Calculated properties

* TlCoGaO4 in Imma: r2SCAN+U average Bader volume per Tl atom 14.2 Å^3, average Bader volume per Co atom 9.2 Å^3, average Bader volume per Ga atom 9.4 Å^3, average Bader volume per O atom 12.8 Å^3
* ScRuSn₂ in I4/mmm: DFT (r2SCAN) Ru quadrupolar coupling magnitude 4.72 MHz, highest ν_NQR(Ru) 1.42 MHz
* 1T-TiS₂ in P-3m1, Liᵢ, under the most favorable growth conditions for the defect: r2SCAN+rVV10 with HSE06 band edges formation energy ΔE_f with the Fermi level at the center of the bandgap -0.20 eV
* pyrochlore Y₂Ge₂O₇ in Fd-3m, Va(O), Wyckoff position 48f (0.42, 0.12, 0.12): r2SCAN with HSE06 band edges (remark: further charges may be stable) ZPL position for hole capture by a center of charge 0 3.36 eV, d_FC (hole capture, initial charge state 0) 1.38 eV, average vibrational quantum for hole capture by a center of charge 0 52 meV, Huang–Rhys factor S (lower bound, hole capture, q = 0) 26.4, classical hole capture barrier from the configuration coordinate diagram (initial charge 0) 0.72 eV, peak photon energy emitted if hole capture by the 0 charge state is radiative 1.99 eV
* Mg₆RhPd₂ in P-3m1: DFT (r2SCAN) volume 17.1 Å^3/atom
* NaSrPaO₄ in Imma: r2SCAN+SOC spin splitting ΔE_VB 0.00 meV, valence-band spin-splitting coefficient α 0.00 eV Å, energy separation of the spin-split conduction bands 0.00 meV, spin-splitting coefficient α for conduction electrons 0.00 eV Å
* Sc₅Mg₂RuIr₂ in P4/mbm, Ru-99 Mossbauer data: DFT (r2SCAN) δ_IS (Ru, rel. to Ru metal) 0.18 mm/s, Ru quadrupole interaction eQV_zz -0.98 mm/s, V_zz(Ru) -12.7 ×10²¹ V/m², electric field gradient asymmetry η at the ruthenium nucleus 0.00
* NbP(001) on top of Cs₂PbCl₆(100): r2SCAN+rVV10 shortest distance across the interface 2.50 Å
* post-perovskite CaPtO₃: DFT (r2SCAN) mean onsite force constant of the calcium atoms 140 N/m, mean onsite force constant of the platinum atoms 635 N/m, mean onsite force constant of the oxygen atoms 229 N/m
* LiIrIn2 in Fm-3m: DFT (r2SCAN) bulk modulus K 118 GPa
* Rb3AsO4 in Pnma: DFT (r2SCAN) occupation n_2p per O atom 5.1, occupied O 2p band centre relative to the VBM -1.34 eV
* CsPbAs(010) surface in R3m, thickness t = 10.9 Å: hybrid DFT (HSE06) γ_surf 0.29 J/m2
* Y₃Fe in Pnma: DFT (r2SCAN) Y 4d PDOS at E_F (states/eV/Y atom) 0.88, Fe 3d PDOS at E_F (states/eV/Fe atom) 0.68
* V₄CH₃ in R-3m: DFT (r2SCAN) real part of the dielectric constant at a wavelength of 633 nm -2.6, ε_2 at 633 nm 23
* In₅Ga₆Sn in C2/m: DFT (r2SCAN) average Bader volume per In atom 23.3 Å^3, average Bader volume per Ga atom 21.0 Å^3, average Bader volume per Sn atom 25.4 Å^3
* In₀.₃₁₂₅Ga₀.₆₈₇₅As₀.₃₁₂₅Sb₀.₆₈₇₅/In₀.₅Al₀.₅As₀.₆₂₅Sb₀.₃₇₅ heterojunction, strained to GaSb (001): HSE06+SOC VBO (In₀.₃₁₂₅Ga₀.₆₈₇₅As₀.₃₁₂₅Sb₀.₆₈₇₅ relative to In₀.₅Al₀.₅As₀.₆₂₅Sb₀.₃₇₅) 0.395 eV, theoretical bandgap of In₀.₅Al₀.₅As₀.₆₂₅Sb₀.₃₇₅ 0.954 eV
* IrPd₅Al₆ in Immm: DFT (r2SCAN) occupation n_5d per Ir atom 8.3, centroid of the occupied Ir 5d PDOS (E_F = 0) -3.50 eV, occupation n_4d per Pd atom 9.4, centroid of the occupied Pd 4d PDOS (E_F = 0) -4.19 eV, occupation n_3p per Al atom 2.2, centroid of the occupied Al 3p PDOS (E_F = 0) -4.57 eV
* Ti₄ZnN₂(001) surface in Cmcm, outermost layer Ti, subsurface N and, on the other side, outermost layer TiZn, subsurface Ti: DFT (r2SCAN) surface energy γ̄ (mean of top and bottom surfaces) 2.28 J/m2, directionally averaged mean tensile surface stress f 3.6 N/m
* Hf₆AuGa in Pm-3: DFT (r2SCAN) Hf 5d PDOS at E_F (states/eV/Hf atom) 0.98, Au 5d PDOS at E_F (states/eV/Au atom) 0.076, Ga 4s PDOS at E_F (states/eV/Ga atom) 0.019, Ga 4p PDOS at E_F (states/eV/Ga atom) 0.21
* ThMgCu₂Si₂ in P-3m1: DFT (r2SCAN) theoretical energy gap including spin-orbit interaction 0.00 eV
* RhPt₂Zn₆ in C2/m: DFT (r2SCAN) real part of the dielectric constant at a wavelength of 633 nm -7.7, ε_2 at 633 nm 17
* AgSeF5 in Pnma: r2SCAN+rVV10 electron effective mass m* 1.40 m_e
* Ga₅Al₃N₆P₂ in Cm, Mg(Al) (site 3 of 3), 1 out of 6: HSE12s average DOS within approximately ±0.4 eV of the Fermi level 0.048 states/eV per atom
* Ga₂GeS in I-42d, CB electrons: HSE06+SOC maximum PF/τ at 300 K with a Seebeck coefficient of at least 100 μV/K in magnitude 1.2 ×10¹⁰ W/(m K² s)